Computed values

With r2SCAN+rVV10, we obtain for a-Te-As-Se-Sb (28 at.% As, 24 at.% Se and 10 at.% Sb, balance Te) (remark: a learned potential made the glass; this method failed its lab check; its conductivities tend to be low) an AF thermal conductivity at 100 K of 0.132 W/mK, an AF thermal conductivity at 150 K of 0.137 W/mK, an AF thermal conductivity at 200 K of 0.139 W/mK, an AF thermal conductivity at 250 K of 0.140 W/mK, an AF thermal conductivity at 400 K of 0.141 W/mK and an AF thermal conductivity at 500 K of 0.141 W/mK.
With DFT-HSE06, we obtain for hexagonal PdCu5 (P-62m, #189) a formation energy of -0.09 eV/atom.
Calculations on holes in tetragonal AgCuGa2Se4 (I-4, #82) with HSE06 with spin–orbit coupling yield an absolute Seebeck coefficient S(T = 300 K) at doping level N = 1e+18 cm⁻³ of 463 μV K⁻¹, an absolute Seebeck coefficient S(T = 300 K) at doping level N = 1e+19 cm⁻³ of 276 μV K⁻¹, an absolute Seebeck coefficient S(T = 300 K) at doping level N = 1e+20 cm⁻³ of 135 μV K⁻¹ and an absolute Seebeck coefficient S(T = 300 K) at doping level N = 1e+21 cm⁻³ of 57 μV K⁻¹.
With DFT-r2SCAN, we obtain for La5IrGe2 (Pbam) a closest La–Ir contact distance of 2.86 angstrom and a closest La–Ge contact distance of 3.18 angstrom.
With DFT-r2SCAN, we obtain for Bi2IrO6 (P42/mnm) a number of electrons in occupied 2p states per O atom of 4.9 and an O 2p-band center vs. EF (occupied states) of -3.85 eV.
With DFT-HSE06, we obtain for Zn2SiO4 (I-42m) (-0.5% uniaxial strain along [001]) a calculated direct band gap of 5.152 eV. Experiment gives unstrained Zn2SiO4 (willemite, R-3) a band gap of 5.4 eV.
Calculations on monoclinic RuP4 with DFT-r2SCAN yield a Ru root mean square displacement (1D RMSD) at 298 K of 0.052 angstrom and a P root mean square displacement (1D RMSD) at 298 K of 0.060 angstrom.
Calculations on Rb2NaMn3F12 (P-1) with r2SCAN+U yield a band gap pressure coefficient of -50.2 meV/GPa, a calculated dE_g/d ln V of 1.69 eV, a calculated slope of the minimum direct gap vs. ln(V/V0) of 1.89 eV, a volume dependence of the magnetic moment, ∂ln m/∂ln V of 0.03 and a hydrostatic bulk modulus of 33.7 GPa.
With DFT-r2SCAN, we obtain for tetragonal Ti8Ni3Pd (P4/mmm, #123) a wavelength of the reflectance dip of 420 nm and a dip reflectance of 46 %.
Calculations on orthorhombic Nb3GeB (Cmcm, #63) with DFT-r2SCAN yield a number of electrons in occupied 4d states per Nb atom of 4.2, a Nb 4d-band center vs. EF (occupied states) of -2.54 eV, a number of electrons in occupied 4s states per Ge atom of 1.3, a Ge 4s-band center vs. EF (occupied states) of -9.47 eV, a number of electrons in occupied 4p states per Ge atom of 2.9 and a Ge 4p-band center vs. EF (occupied states) of -3.43 eV.
With r2SCAN+rVV10, we obtain for monoclinic C5H6N2S (C2/c, #15) a number of electrons in occupied 2p states per C atom of 2.7, a mean energy of the filled carbon 2p states measured from the valence band edge of -4.95 eV, a number of electrons in occupied 1s states per H atom of 0.6, a mean energy of the filled hydrogen 1s states measured from the valence band edge of -7.15 eV, a number of electrons in occupied 2p states per N atom of 3.7 and a mean energy of the filled nitrogen 2p states measured from the valence band edge of -6.14 eV.
With MACE-MPA-0 (machine-learned potential), we obtain for cubic BaPtZn3 (Pm-3m, #221) a cell volume per atom of 24.4 A^3/atom.